Formula; Space group; Case; Theory; Remark; Result
Ca2PO3N; Pnma; (001) surface, ending in Ca over 2 O, from the bulk band edges; HSE06; -; surface ionization energy 4.40 eV
Rb(H2)(SeH); Pmc21; -; HSE06; -; calculated band gap 4.32 eV
HfZr2Ga2; P4/mbm; (100) face, film 10.8 angstroms in thickness; v2-sregTM; -; density of states within about 0.2 eV of the Fermi level 1.252 states/eV per atom
CaTiO3(001)/Cu3TaS4(110) junction; -; -; r2SCAN+rVV10 with HSE06 band edges; -; "valence offset (film less substrate) -1.92 eV; conduction offset (film less substrate) -0.84 eV"
LiTiPdTl; F-43m; -; r2SCAN; -; "mean lattice thermal conductivity at 300 K 5.176 W/(m K); mean lattice thermal conductivity at 300 K with a single isotope of each element 5.269 W/(m K)"
zinc-blende SiC; -; -; r2SCAN+SOC; -; undoped conductivity over relaxation time (900 K) 0.00047 ×10¹⁸ per Ω m s
Ba2CaAg2S4; C2/m; -; r2SCAN+rVV10; -; "vibrational free energy (50 K) 26 meV/atom; vibrational free energy (100 K) 21 meV/atom; vibrational free energy (200 K) -2 meV/atom; vibrational free energy (298 K) -36 meV/atom; vibrational free energy (600 K) -184 meV/atom; vibrational free energy (1000 K) -440 meV/atom"
CaCu3Ga4; P4/mmm; -; r2SCAN; metallic, and in good metals electrons carry most of the heat; "bulk over shear modulus 2.50; longitudinal sound speed 4.50 km/s; transverse sound speed 2.30 km/s; mean sound speed 2.57 km/s; Debye temperature 299 K; minimum lattice thermal conductivity 0.77 W/(m K)"
In2SnTeO8; Cmmm; -; r2SCAN; -; bulk modulus 180 GPa
diamond-cubic Ge; Fd-3m; I on Ge's site, in the growth that favours it most; r2SCAN with HSE06 band edges; further charges may be stable; formation energy with Fermi level in mid gap 4.71 eV
CuV2O6; P-1; under uniaxial strain of +0.5% in the [001] direction; PBEsol+DMFT; -; calculated band gap 2.10 eV
amorphous GeO2; -; S on O's site, mean over sites; HSE06; "this method failed its lab check; a learned potential made the glass; often metastable"; "transition level above valence band (0/-1) 5.90 eV; transition level below conduction band (0/-1) -0.67 eV"
ZrPd5Ag2; I4/mmm; -; r2SCAN+D3(BJ); -; density of states within about 0.4 eV of the Fermi level 0.333 states/eV per atom
Pr2O2Te; I4/mmm; -; r2SCAN; -; "electron Frohlich coupling 3.39; electron polaron binding 120 meV; electron polaron mass 4.3 m_e; hole Frohlich coupling 2.05; hole polaron binding 71 meV; hole polaron mass 0.94 m_e"
LaAgAl2; Cmcm; -; r2SCAN; -; "absorption of a small sphere in water (400 to 700 nm) 20 μm²/μm³; absorption of a small sphere in water (700 to 1350 nm) 7.2 μm²/μm³"
film of HfNi2Si2 on GaP(100); -; -; r2SCAN; -; interface energy 0.96 J/m²
Ba2Pt; R-3m; neutral Pt monovacancy, Pt-rich conditions; r2SCAN+rVV10; -; formation energy 1.76 eV
BaPt4Si4; I4/m; -; r2SCAN; metallic, and in good metals electrons carry most of the heat; "bulk over shear modulus 2.70; longitudinal sound speed 4.40 km/s; transverse sound speed 2.19 km/s; mean sound speed 2.46 km/s; Debye temperature 277 K; minimum lattice thermal conductivity 0.70 W/(m K)"
ZrTiSi; P4/nmm; -; r2SCAN; -; "elastic constant (C11) 188 GPa; elastic constant (C12) 134 GPa; elastic constant (C13) 72.1 GPa; elastic constant (C33) 304 GPa; elastic constant (C44) 91.4 GPa; elastic constant (C66) 130 GPa"
sapphire (Al2O3); -; Ru in an interstitial position; r2SCAN with HSE06 band edges; further charges may be stable; "transition level above valence band (+1/0) 6.34 eV; transition level below conduction band (+1/0) 1.76 eV; transition level above valence band (0/-2) 6.57 eV; transition level below conduction band (0/-2) 1.52 eV"
C14H8Cu2N6O; C2/c; O monovacancy; HSE06; -; "transition level above valence band (0/-1) 1.28 eV; transition level below conduction band (0/-1) 0.57 eV"
Na2Cr2TiS6; C2/m; -; r2SCAN; -; "rms displacement at 298 K (Na, a) 0.142 Å; rms displacement at 298 K (Na, b) 0.142 Å; rms displacement at 298 K (Na, c) 0.122 Å; rms displacement at 298 K (Cr, a) 0.078 Å; rms displacement at 298 K (Cr, b) 0.082 Å; rms displacement at 298 K (Cr, c) 0.096 Å"
ordered Hg0.25Cd0.75Te; P-43m; -; r2SCAN shifted to the HSE06 gap+SOC; -; "direct absorption at 589 nm 8.3 per μm; efficiency of an ideal solar cell 0.5 μm thick by direct absorption 26.1 %"
Y2BiO; P4/nmm; (211) surface; r2SCAN; -; surface energy 0.87 J/m2